Calculated properties

## Sc2FeCo in P4/mmm
PBEsol results
μ_orb of the most magnetic element: 0.050 μB

## FeCo2Ga in P4/mmm
LDA results
μ_orb of the most magnetic element: 0.081 μB